Calculated properties

* fergusonite lanthanum orthoniobate (space group C2/c), N substituting for O (N(O)), at (0.24, 0.47, 0.18), Wyckoff 8f, defect E_form minimized over allowed chemical potentials: r²SCAN with HSE06 band edges formation energy with Fermi level in mid gap 1.79 eV
* M'-yttrium orthotantalate, (11-1) slab, O termination above 2 O, from the bulk band edges: HSE surface ionization energy 8.26 eV
* NiPd3Si4 (space group P21/m): r²SCAN superconducting temperature at other mu star (0.10) 0.30 K, superconducting temperature at other mu star (0.16) 0.00 K
* Y3PdGa5 (space group P-62m): r²SCAN shear modulus 63.4 GPa, Young's modulus 155 GPa, Poisson ratio 0.22, density 6.75 g/cm³, hydrostatic bulk modulus 92.1 GPa, universal anisotropy index 0.26
* FeRh2Ir (space group Cm), 193Ir Mössbauer parameters: r²SCAN isomer shift against Ir metal (Ir) 0.76 mm/s
* Ti4MnRh3 (space group P4/mmm): r²SCAN bulk modulus 205 GPa
* FePt4Ni4 (space group I4/mmm): EAM (force field) shear modulus (Hill average) 54.70 GPa, Young's modulus (Hill average) 150.5 GPa, elastic constant C11 299.1 GPa, elastic constant C12 123.1 GPa, elastic constant C13 178.2 GPa, elastic constant C33 254.2 GPa
* NbVCP (space group P-6m2): r²SCAN interband ε2 (3 eV) 14, interband ε2 (5 eV) 12
* BaWS4 (space group I41/a): HSE06+D3 net magnetic moment 0.00 μB per atom
* LiAgHgSiSe3Te (space group P1): r²SCAN lowest optical phonon at the zone centre (negative if imaginary) 21.81 cm⁻¹
* Cs2MnF6 (space group Fm-3m): r²SCAN+U gap slope with pressure -53.0 meV/GPa, calculated gap slope with log volume 1.00 eV, calculated least direct gap slope with log volume 0.21 eV, log moment slope with log volume 0.02, hydrostatic bulk modulus 18.8 GPa
* CdZnHg2STe3 (space group Amm2), (001) in-plane biaxial strain of -0.8%: PET-OMat-S (machine-learned potential) energy relative to the unstrained cell 0.532 meV/atom, mean in-plane stress, positive in tension -0.334 GPa
* HgCd2S3 (space group Cmc21), S antisite on the Hg site (S(Hg)): r²SCAN+rVV10 with HSE06 band edges (remark: further charges may be stable) transition level above valence band (+2/+1) 0.15 eV, transition level below conduction band (+2/+1) 1.46 eV, transition level above valence band (+1/0) 0.65 eV, transition level below conduction band (+1/0) 0.96 eV, transition level above valence band (0/-2) 1.46 eV, transition level below conduction band (0/-2) 0.15 eV
* Ca2PtCu (space group Amm2): r²SCAN interband ε2 (3 eV) 7.3, interband ε2 (5 eV) 4.7
* Zr6C2N (space group P-31m): r²SCAN density of states within about 0.2 eV of the Fermi level 0.860 states/eV per atom
* LiSrN (space group Pnma): r²SCAN bulk modulus 61 GPa
* Na2MnI2Br2 (space group Cmmm): r²SCAN+U+rVV10 sizes of spin moments (with spin-orbit coupling, Mn) 4.58 μB
* Eu2O2Se (space group P-3m1), -2% strain applied along the [11-20] axis: SevenNet-l3i5 (machine-learned potential) lowest optical phonon at the zone centre (negative if imaginary) 88.55 cm⁻¹
* RbScTiBr6 (space group C2/c): r²SCAN+U+rVV10 electron density of states mass 14 m_e, effective density of conduction states at 300 K 1.3e+21 per cm³, distance to the next conduction band of its spin 0.00 eV, distance to the conduction bottom of the other spin 0.03 eV, hole mass 23 m_e, hole density of states mass 9.2 m_e
* MgGaAlSe4 (space group I-4), at a temperature of 300 K: r²SCAN+rVV10 frequency below which heat is carried (50%) 41 cm-1, frequency below which heat is carried (90%) 94 cm-1
* Pd3AuIn (space group C2/c): MACE-MPA-0 (machine-learned potential) elastic Debye temperature 232.6 K
* Cu2MgSiS4 (space group I-42m), vacant S site (Va(S)): r²SCAN with HSE06 band edges zero phonon line (electron capture at charge +2) 1.99 eV, relaxation energy (electron capture at charge +2) 0.42 eV, mean phonon energy (electron capture at charge +2) 35 meV, lower bound on the Huang Rhys factor (electron capture at charge +2) 12.0, classical barrier to nonradiative capture (electron capture at charge +2) 1.48 eV, emission peak if radiative (electron capture at charge +2) 1.57 eV
* LaAlSe2 (space group Pm), at a temperature of 600 K: r²SCAN frequency below which heat is carried (50%) 64 cm-1, frequency below which heat is carried (90%) 116 cm-1
* YMg2Au4Ga (space group R-3m): r²SCAN mean Bader charge (Y) 1.83 e, mean Bader charge (Mg) 1.60 e, mean Bader charge (Au) -1.37 e, mean Bader charge (Ga) 0.47 e